{"compound": "YAsS2", "space_group": "Cm", "method": "PBEsol", "average distance from the Y site to its 6 nearest neighbors [Å]": 2.708}